Calculated properties

Within PBEsol, rhombohedral Sr4SSe3 (R-3m, rhombohedral) is found to have a conventional cell volume (hexagonal axes, 24 atoms) of 696.7 Å³ and a volume per atom of 29.03 Å³. Within r²SCAN, orthorhombic MgAlSi (Pnma, orthorhombic) is found to have a conventional cell volume of 210.1 Å³ and a number of atoms in the cell of 12. hexagonal LuRh3B2 (P6/mmm, hexagonal) was studied in MS2, where its conventional cell volume equals 76.73 Å³ and its number of formula units Z equals 1. Within SevenNet-l3i5+D3(BJ) (machine-learned potential), triclinic Si2Sb2Te3S3 (P1, triclinic) is found to have a conventional cell volume of 269.2 Å³ and a number of formula units Z of 1. Within PET-OMat-S (machine-learned potential), GaSnBi (I4mm) is found to have a conventional cell volume of 159.6 Å³ and a number of atoms in the cell of 6. monoclinic In5Al3As8 (Cm, monoclinic) was studied in r²SCAN, where its conventional cell volume (32 atoms) equals 838.4 Å³ and its volume per atom equals 26.20 Å³. Within r²SCAN+rVV10, rhombohedral BaHfCl6 (R-3, rhombohedral) is found to have a conventional cell volume (hexagonal axes) of 704.9 Å³ and a number of atoms in the cell of 24. trigonal Ga5Al3Te8 (P3m1, trigonal) was studied in PBE+D3(BJ), where its conventional cell volume equals 480.9 Å³, its number of atoms in the cell equals 16 and its volume per atom equals 30.05 Å³. Ti4Nb2SnB10S2 (P-6m2) was studied in r²SCAN, where its conventional cell volume (Z = 1) equals 218.7 Å³. Within r²SCAN, tetragonal In3As2Sb (I-4m2, tetragonal) is found to have a conventional cell volume (12 atoms) of 368.2 Å³. Within PBEsol, monoclinic Sr2CaTeO6 (C2/m, monoclinic) is found to have a conventional cell volume of 277.8 Å³ and a number of atoms in the cell of 20. Within PET-MAD-S 1.6 (machine-learned potential), Ca2SnGeAs4 (I-4) is found to have a conventional cell volume (16 atoms) of 441.7 Å³. monoclinic Sc5AsP3 (Cm, monoclinic) was studied in HSE06, where its conventional cell volume equals 369.9 Å³ and its number of atoms in the cell equals 18. Within PBEsol, YSc2GaN4 (R-3m) is found to have a conventional cell volume (hexagonal axes, Z = 3) of 276.0 Å³. tetragonal CuAlTe2 (I-42d, tetragonal) was studied in r²SCAN+rVV10, where its conventional cell volume (Z = 4) equals 433.1 Å³. tetragonal Sr3LaFe4Zn4As8 (P4mm, tetragonal) was studied in r²SCAN, where its conventional cell volume equals 410.4 Å³ and its number of formula units Z equals 1. Within SevenNet-0 (machine-learned potential), rhombohedral ScBiO3 (R3c, rhombohedral) is found to have a conventional cell volume (hexagonal axes) of 422.0 Å³ and a number of atoms in the cell of 30. cubic ZnMgPtSb (F-43m, cubic) was studied in HSE06, where its conventional cell volume (16 atoms) equals 291.7 Å³. TaSnSi8C10 (R3m) was studied in PET-MAD-S 1.6 (machine-learned potential), where its conventional cell volume (hexagonal axes) equals 677.6 Å³ and its number of formula units Z equals 3. Within PBEsol, rhombohedral LiInSeTe (R3m, rhombohedral) is found to have a conventional cell volume (hexagonal axes, Z = 3) of 345.9 Å³ and a volume per atom of 28.83 Å³. Within LDA, cubic ScF3 (Pm-3m, cubic) is found to have a conventional cell volume of 62.73 Å³ and a number of formula units Z of 1. tetragonal LiVF4 (I41md, tetragonal) was studied in PBEsol, where its conventional cell volume equals 256.8 Å³, its number of formula units Z equals 4 and its volume per atom equals 10.70 Å³. Within PET-OMat-S (machine-learned potential), orthorhombic Cu2InGaSe2S2 (Fmm2, orthorhombic) is found to have a conventional cell volume of 706.2 Å³ and a number of formula units Z of 4. Within r²SCAN, triclinic NiZr3Te6 (P-1, triclinic) is found to have a conventional cell volume of 611.8 Å³ and a number of atoms in the cell of 20. Within PET-OMAD-S (machine-learned potential), cubic K2AgAlCl6 (Fm-3m, cubic) is found to have a conventional cell volume of 980.6 Å³ and a number of atoms in the cell of 40. Within r²SCAN, tetragonal SrCoMnN2 (P42/mmc, tetragonal) is found to have a conventional cell volume (10 atoms) of 125.7 Å³. monoclinic SnSe (P21/m, monoclinic) was studied in rVV10, where its conventional cell volume (4 atoms) equals 113.9 Å³. Within r²SCAN, In3Ga2N4As (R3m) is found to have a conventional cell volume (hexagonal axes) of 480.0 Å³ and a number of atoms in the cell of 30. zinc-blende HgSe was studied in Stillinger-Weber (force field), where its conventional cell volume equals 225.2 Å³ and its number of atoms in the cell equals 8. Within r²SCAN, orthorhombic YPt2Au3 (Imm2, orthorhombic) is found to have a conventional cell volume of 222.8 Å³ and a number of formula units Z of 2. NiMoF6 (R-3) was studied in WC, where its conventional cell volume (hexagonal axes, Z = 3) equals 304.6 Å³ and its volume per atom equals 12.69 Å³. Within r²SCAN+rVV10, cubic Tm2SnS4 (Fd-3m, cubic) is found to have a conventional cell volume (56 atoms) of 1467 Å³ and a volume per atom of 26.19 Å³.